DFT results

formula & space group & functional & result \\
\hline
tetragonal O$_6$Pb$_2$SnZr & P4mm, No. 99 & DFT-LDA & cell volume (Z = 1) 137.3 Å³ \\
trigonal Al$_2$Ga$_2$MgSr & P$\bar{3}$m1, No. 164 & r2SCAN meta-GGA & cell volume 129.5 Å³; number of formula units Z 1 \\
orthorhombic dinickel silicide & - & GGA-PBE & cell volume 132.5 Å³; number of formula units Z 4 \\
monoclinic Au$_5$Sc & C2/m, No. 12 & PET-MAD-S 1.6 (machine-learned potential) & cell volume (Z = 2) 215.7 Å³ \\